Simulation summary

formula & symmetry & method & unit cell volume (Z = 2) [Å³] \\
\hline
Mg2ZrAu2Ga2 & C2/m & PET-MAD-S 1.6 (machine-learned potential) & 260.5 \\